Calculated properties

Task: estimate the r2SCAN+rVV10 result for FrGdS4 (P4/nbm).
Answer: electron effective mass for density of states calculations 2.5 m₀, conduction band effective density of states N_c at room temperature 1e+20 per cm³, CB1–CB2 separation within the CBM spin channel 0.24 eV, m_h 0.58 m₀, effective hole mass for density of states calculations 1.4 m₀ and effective valence band density of states (300 K) 4.3e+19 per cm³

Q: What does r²SCAN give for LiBiW2O8 (P2/c)?
A: The electron effective mass for density of states calculations is 3.4 m₀, the conduction band effective density of states N_c at room temperature is 1.6e+20 per cm³, the gap to the next-higher conduction band is 0.03 eV, the m_h is 0.64 m₀, the effective hole mass for density of states calculations is 0.68 m₀ and the effective valence band density of states (300 K) is 1.4e+19 per cm³.

Task: estimate the r²SCAN result for Cs2BiPuO6 (Fm-3m).
Answer: electron effective mass for density of states calculations 22 m₀, conduction band effective density of states N_c at room temperature 2.7e+21 per cm³, CB1–CB2 separation within the CBM spin channel 0.00 eV, m_h 2.6 m₀, effective hole mass for density of states calculations 2.4 m₀ and effective valence band density of states (300 K) 9.2e+19 per cm³

Task: estimate the r²SCAN result for silver orthovanadate (Ag3VO4) (Pmn2_1).
Answer: electron effective mass for density of states calculations 0.86 m₀, conduction band effective density of states N_c at room temperature 2e+19 per cm³, gap to the next-higher conduction band 1.33 eV, m_h 3.1 m₀, effective hole mass for density of states calculations 4.9 m₀ and effective valence band density of states (300 K) 2.7e+20 per cm³

Task: estimate the r²SCAN result for SrCu2O3 (Cmmm).
Answer: electron effective mass for density of states calculations 6.2 m₀, conduction band effective density of states N_c at room temperature 3.8e+20 per cm³, CB1–CB2 separation within the CBM spin channel 0.50 eV, m_h 1.3 m₀, effective hole mass for density of states calculations 5.5 m₀ and effective valence band density of states (300 K) 3.2e+20 per cm³

Q: What does r2SCAN+U give for Nd2MgFeO6 (P2_1/c)?
A: The electron effective mass for density of states calculations is 7.5 m₀, the conduction band effective density of states N_c at room temperature is 5.1e+20 per cm³, the CB1–CB2 separation within the CBM spin channel is 0.00 eV, the m_h is 17 m₀, the effective hole mass for density of states calculations is 16 m₀ and the effective valence band density of states (300 K) is 1.7e+21 per cm³.

Task: estimate the r²SCAN result for CaPt(PO4)2 (P-3).
Answer: electron effective mass for density of states calculations 16 m₀, conduction band effective density of states N_c at room temperature 1.6e+21 per cm³, gap to the next-higher conduction band 0.00 eV, m_h 4.4 m₀, effective hole mass for density of states calculations 8.5 m₀ and effective valence band density of states (300 K) 6.2e+20 per cm³

Q: What does r2SCAN+rVV10 give for CsSrRuCl6 (P312)?
A: The electron effective mass for density of states calculations is 15 m₀, the conduction band effective density of states N_c at room temperature is 1.5e+21 per cm³, the CB1–CB2 separation within the CBM spin channel is 1.25 eV, the m_h is 25 m₀, the effective hole mass for density of states calculations is 17 m₀ and the effective valence band density of states (300 K) is 1.8e+21 per cm³.

Q: What does r2SCAN+rVV10 give for Ba2SnTe2S2 (P2_1/m)?
A: The electron effective mass for density of states calculations is 0.55 m₀, the conduction band effective density of states N_c at room temperature is 1e+19 per cm³, the gap to the next-higher conduction band is 0.38 eV, the m_h is 0.61 m₀, the effective hole mass for density of states calculations is 0.73 m₀ and the effective valence band density of states (300 K) is 1.6e+19 per cm³.

Q: What does r2SCAN+rVV10 give for K3Dy2YTe6 (C2/m)?
A: The electron effective mass for density of states calculations is 1.4 m₀, the conduction band effective density of states N_c at room temperature is 4e+19 per cm³, the gap to the next-higher conduction band is 0.24 eV, the m_h is 0.52 m₀, the effective hole mass for density of states calculations is 1.0 m₀ and the effective valence band density of states (300 K) is 2.6e+19 per cm³.

Task: estimate the r2SCAN+rVV10 result for antimony(III) fluoride (SbF3) (Pnma).
Answer: electron effective mass for density of states calculations 6.3 m₀, conduction band effective density of states N_c at room temperature 4e+20 per cm³, gap to the next-higher conduction band 0.00 eV, m_h 6.4 m₀, effective hole mass for density of states calculations 21 m₀ and effective valence band density of states (300 K) 2.4e+21 per cm³

Task: estimate the r2SCAN+rVV10 result for C16H32Cl2Ga2N2O2 (P-1).
Answer: electron effective mass for density of states calculations 8.4 m₀, conduction band effective density of states N_c at room temperature 6.1e+20 per cm³, gap to the next-higher conduction band 0.14 eV, m_h 12 m₀, effective hole mass for density of states calculations 10 m₀ and effective valence band density of states (300 K) 8.3e+20 per cm³

Task: estimate the r2SCAN+rVV10 result for C10H10N4O3 (C2).
Answer: electron effective mass for density of states calculations 9.9 m₀, conduction band effective density of states N_c at room temperature 7.8e+20 per cm³, gap to the next-higher conduction band 0.01 eV, m_h 3.4 m₀, effective hole mass for density of states calculations 2.8 m₀ and effective valence band density of states (300 K) 1.2e+20 per cm³

Q: What does r²SCAN give for NbVIr2Ge2 (Pm)?
A: The electron effective mass for density of states calculations is 0.51 m₀, the conduction band effective density of states N_c at room temperature is 9e+18 per cm³, the gap to the next-higher conduction band is 0.06 eV, the m_h is 0.80 m₀, the effective hole mass for density of states calculations is 1.2 m₀ and the effective valence band density of states (300 K) is 3.3e+19 per cm³.

Task: estimate the r2SCAN+rVV10 result for C34H20 (C2).
Answer: electron effective mass for density of states calculations 8.8 m₀, conduction band effective density of states N_c at room temperature 6.6e+20 per cm³, gap to the next-higher conduction band 0.46 eV, m_h 3.6 m₀, effective hole mass for density of states calculations 5.9 m₀ and effective valence band density of states (300 K) 3.6e+20 per cm³

Task: estimate the r2SCAN+rVV10 result for C14H13N3O4S (P-1).
Answer: electron effective mass for density of states calculations 6.9 m₀, conduction band effective density of states N_c at room temperature 4.6e+20 per cm³, gap to the next-higher conduction band 0.11 eV, m_h 4.7 m₀, effective hole mass for density of states calculations 5.6 m₀ and effective valence band density of states (300 K) 3.3e+20 per cm³

Q: What does r2SCAN+rVV10 give for GST124 (GeSb2Te4) (Pbam)?
A: The electron effective mass for density of states calculations is 0.50 m₀, the conduction band effective density of states N_c at room temperature is 8.8e+18 per cm³, the gap to the next-higher conduction band is 0.42 eV, the m_h is 0.39 m₀, the effective hole mass for density of states calculations is 1.7 m₀ and the effective valence band density of states (300 K) is 5.4e+19 per cm³.

Task: estimate the r2SCAN+rVV10 result for Cs2SnI4 (I4/mmm).
Answer: electron effective mass for density of states calculations 0.80 m₀, conduction band effective density of states N_c at room temperature 1.8e+19 per cm³, gap to the next-higher conduction band 0.00 eV, m_h 0.12 m₀, effective hole mass for density of states calculations 0.48 m₀ and effective valence band density of states (300 K) 8.4e+18 per cm³

Task: estimate the r²SCAN result for Na3Ca3GaP4 (P6_3mc).
Answer: electron effective mass for density of states calculations 0.37 m₀, conduction band effective density of states N_c at room temperature 5.7e+18 per cm³, gap to the next-higher conduction band 0.77 eV, m_h 0.53 m₀, effective hole mass for density of states calculations 0.66 m₀ and effective valence band density of states (300 K) 1.3e+19 per cm³

Task: estimate the r2SCAN+rVV10 result for C3H8ClNO2 (P2_12_12_1).
Answer: electron effective mass for density of states calculations 15 m₀, conduction band effective density of states N_c at room temperature 1.4e+21 per cm³, gap to the next-higher conduction band 0.00 eV, m_h 8.1 m₀, effective hole mass for density of states calculations 7.9 m₀ and effective valence band density of states (300 K) 5.6e+20 per cm³

Q: What does r2SCAN+U give for MnInO3 (P63cm)?
A: The electron effective mass for density of states calculations is 0.63 m₀, the conduction band effective density of states N_c at room temperature is 1.3e+19 per cm³, the CB1–CB2 separation within the CBM spin channel is 0.00 eV, the separation between E_c↑ and E_c↓ is 0.61 eV, the m_h is 7.8 m₀ and the effective hole mass for density of states calculations is 8.4 m₀.

Q: What does r²SCAN give for BaAlSi4O3N5 (Cmc21)?
A: The electron effective mass for density of states calculations is 0.63 m₀, the conduction band effective density of states N_c at room temperature is 1.3e+19 per cm³, the gap to the next-higher conduction band is 0.94 eV, the m_h is 7.9 m₀, the effective hole mass for density of states calculations is 11 m₀ and the effective valence band density of states (300 K) is 8.6e+20 per cm³.

Q: What does r²SCAN give for SrF3 (P21/m)?
A: The electron effective mass for density of states calculations is 11 m₀, the conduction band effective density of states N_c at room temperature is 9.1e+20 per cm³, the CB1–CB2 separation within the CBM spin channel is 0.00 eV, the m_h is 7.1 m₀, the effective hole mass for density of states calculations is 5.8 m₀ and the effective valence band density of states (300 K) is 3.5e+20 per cm³.

Task: estimate the r²SCAN result for niobyl phosphate (NbO(PO4)) (Cc).
Answer: electron effective mass for density of states calculations 2.2 m₀, conduction band effective density of states N_c at room temperature 8e+19 per cm³, gap to the next-higher conduction band 0.21 eV, m_h 3.3 m₀, effective hole mass for density of states calculations 6.2 m₀ and effective valence band density of states (300 K) 3.9e+20 per cm³

Q: What does r²SCAN give for CaAcAlS4 (P2_1/m)?
A: The electron effective mass for density of states calculations is 0.51 m₀, the conduction band effective density of states N_c at room temperature is 9e+18 per cm³, the gap to the next-higher conduction band is 1.05 eV, the m_h is 0.87 m₀, the effective hole mass for density of states calculations is 1.4 m₀ and the effective valence band density of states (300 K) is 4.2e+19 per cm³.

Task: estimate the r2SCAN+U result for BaVF6 (C2/m).
Answer: electron effective mass for density of states calculations 7.9 m₀, conduction band effective density of states N_c at room temperature 5.6e+20 per cm³, CB1–CB2 separation within the CBM spin channel 0.00 eV, separation between E_c↑ and E_c↓ 0.72 eV, m_h 19 m₀ and effective hole mass for density of states calculations 7.8 m₀

Task: estimate the r2SCAN+rVV10 result for ordered Ba0.75Ca0.25S (Cmmm).
Answer: electron effective mass for density of states calculations 0.57 m₀, conduction band effective density of states N_c at room temperature 1.1e+19 per cm³, gap to the next-higher conduction band 0.08 eV, m_h 0.85 m₀, effective hole mass for density of states calculations 2.7 m₀ and effective valence band density of states (300 K) 1.1e+20 per cm³

Task: estimate the r²SCAN result for Tl4Pa3SbO12 (Im-3m).
Answer: electron effective mass for density of states calculations 3.2 m₀, conduction band effective density of states N_c at room temperature 1.4e+20 per cm³, gap to the next-higher conduction band 0.00 eV, m_h 0.79 m₀, effective hole mass for density of states calculations 1.9 m₀ and effective valence band density of states (300 K) 6.4e+19 per cm³

Q: What does r2SCAN+U give for Ca2FeNpO6 (P-1)?
A: The electron effective mass for density of states calculations is 6.2 m₀, the conduction band effective density of states N_c at room temperature is 3.8e+20 per cm³, the CB1–CB2 separation within the CBM spin channel is 0.03 eV, the separation between E_c↑ and E_c↓ is 0.11 eV, the m_h is 4.8 m₀ and the effective hole mass for density of states calculations is 5.9 m₀.

Task: estimate the r2SCAN+rVV10 result for K2Al2Sb3 (P2_1/c).
Answer: electron effective mass for density of states calculations 1.2 m₀, conduction band effective density of states N_c at room temperature 3.2e+19 per cm³, gap to the next-higher conduction band 0.00 eV, m_h 0.54 m₀, effective hole mass for density of states calculations 1.7 m₀ and effective valence band density of states (300 K) 5.4e+19 per cm³

Q: What does r2SCAN+rVV10 give for C7H5ClN2O3 (P21/c)?
A: The electron effective mass for density of states calculations is 17 m₀, the conduction band effective density of states N_c at room temperature is 1.8e+21 per cm³, the gap to the next-higher conduction band is 0.00 eV, the m_h is 11 m₀, the effective hole mass for density of states calculations is 12 m₀ and the effective valence band density of states (300 K) is 1.1e+21 per cm³.

Task: estimate the r2SCAN+rVV10 result for Fr2TlLaI6 (Fm-3m).
Answer: electron effective mass for density of states calculations 27 m₀, conduction band effective density of states N_c at room temperature 3.6e+21 per cm³, gap to the next-higher conduction band 0.00 eV, m_h 0.54 m₀, effective hole mass for density of states calculations 1.3 m₀ and effective valence band density of states (300 K) 3.5e+19 per cm³